{"compound": "AgCu3V4O12", "space_group": "Im-3", "method": "r2SCAN", "bare plasma frequency ω_pl [eV]": 2.15, "root-mean-square Fermi velocity [×10⁵ m/s]": 2.60, "ρ·λ [×10⁻¹⁶ Ω m²]": 29.8, "current spin polarisation P [%]": 100}
{"compound": "Al₁₁RhY", "space_group": "C2/m", "method": "r2SCAN", "bare plasma frequency ω_pl [eV]": 5.47, "root-mean-square Fermi velocity [×10⁵ m/s]": 6.98, "ρ·λ [×10⁻¹⁶ Ω m²]": 12.6, "minimum plasma energy ħω_p [eV]": 4.33, "highest plasma frequency ω_p in any direction [eV]": 6.56, "ρ × λ (best axis) [×10⁻¹⁶ Ω m²]": 9.11}
{"compound": "Y₂CaSe₃", "space_group": "P3̄m1", "method": "r2SCAN", "bare plasma frequency ω_pl [eV]": 3.10, "root-mean-square Fermi velocity [×10⁵ m/s]": 5.19, "ρ·λ [×10⁻¹⁶ Ω m²]": 30.2, "minimum plasma energy ħω_p [eV]": 1.33, "highest plasma frequency ω_p in any direction [eV]": 3.68, "ρ × λ (best axis) [×10⁻¹⁶ Ω m²]": 21.9}
{"compound": "CuYP", "space_group": "P6̄m2", "method": "r2SCAN", "bare plasma frequency ω_pl [eV]": 3.93, "root-mean-square Fermi velocity [×10⁵ m/s]": 4.82, "ρ·λ [×10⁻¹⁶ Ω m²]": 16.1, "minimum plasma energy ħω_p [eV]": 3.80, "highest plasma frequency ω_p in any direction [eV]": 4.00, "ρ × λ (best axis) [×10⁻¹⁶ Ω m²]": 16.0}
{"compound": "Pt₉RhV₂", "space_group": "P4/mmm", "method": "r2SCAN", "bare plasma frequency ω_pl [eV]": 4.14, "root-mean-square Fermi velocity [×10⁵ m/s]": 3.03, "ρ·λ [×10⁻¹⁶ Ω m²]": 9.81, "minimum plasma energy ħω_p [eV]": 3.11, "highest plasma frequency ω_p in any direction [eV]": 4.57, "ρ × λ (best axis) [×10⁻¹⁶ Ω m²]": 8.22}
{"compound": "InLaSr", "space_group": "P3m1", "method": "r2SCAN", "bare plasma frequency ω_pl [eV]": 0.94, "root-mean-square Fermi velocity [×10⁵ m/s]": 2.64, "ρ·λ [×10⁻¹⁶ Ω m²]": 168, "minimum plasma energy ħω_p [eV]": 0.67, "highest plasma frequency ω_p in any direction [eV]": 1.05, "ρ × λ (best axis) [×10⁻¹⁶ Ω m²]": 143}
{"compound": "In₃Ag₃Sc₂", "space_group": "Pmmm", "method": "r2SCAN", "bare plasma frequency ω_pl [eV]": 5.00, "root-mean-square Fermi velocity [×10⁵ m/s]": 5.32, "ρ·λ [×10⁻¹⁶ Ω m²]": 11.5, "minimum plasma energy ħω_p [eV]": 4.43, "highest plasma frequency ω_p in any direction [eV]": 5.71, "ρ × λ (best axis) [×10⁻¹⁶ Ω m²]": 9.18}
{"compound": "Bi₂Ga₂Ca", "space_group": "R3̄m", "method": "r2SCAN+rVV10", "bare plasma frequency ω_pl [eV]": 1.34, "root-mean-square Fermi velocity [×10⁵ m/s]": 6.33, "ρ·λ [×10⁻¹⁶ Ω m²]": 177, "minimum plasma energy ħω_p [eV]": 1.33, "highest plasma frequency ω_p in any direction [eV]": 1.36, "ρ × λ (best axis) [×10⁻¹⁶ Ω m²]": 167}